Computed values

Q: What does r2SCAN + spin-orbit coupling give for holes in SiSeS (space group C2/m)?
A: The thermopower S with 1e+18 carriers/cm³ at 300 K is 620 μV K⁻¹, the thermopower S with 1e+19 carriers/cm³ at 300 K is 422 μV K⁻¹, the thermopower S with 1e+20 carriers/cm³ at 300 K is 230 μV K⁻¹ and the thermopower S with 1e+21 carriers/cm³ at 300 K is 72 μV K⁻¹.